With r2SCAN+U, we obtain for CuAg₂LiCl₆ [P1, triclinic] a magnetization M of 0.0 μB per atom.
With r²SCAN, we obtain for AlCuCe [P6̄2m, hexagonal] a magnetization M of 0.0 μB per atom.
With r²SCAN, we obtain for RuMgCa₂O₆ [P2₁/c, monoclinic] a magnetization M of 0.2 μB per atom.
With r²SCAN, we obtain for RuCaSr₂O₆ [P2₁/c, monoclinic] a magnetization M of 0.2 μB per atom.